Computed values

Within HSE06, cubic Th3Pd3As4 (thorium palladium arsenide) (space group I-43d) is found to have a computed E_gap of 1.4 eV.